DFT results

| crystal | space group | theory | calculated layer band gap [eV] |
|---|---|---|---|
| CdPb2O2ICl | Cm, monoclinic | HSE06 hybrid DFT | 3.59 |
| GeS | Imm2, orthorhombic | HSE06 hybrid DFT | 2.42 |
| NaPH2Se2 | C2/m, monoclinic | HSE06 hybrid DFT | 3.79 |
| C12H13CdNO6S2 | P2_1, monoclinic | HSE06 hybrid DFT | 5.18 |
| Eu2TeBr2 | R-3m | HSE06 hybrid DFT | 2.19 |
| TaSbSe4 | C2/m | r2SCAN+rVV10 | 0.00 |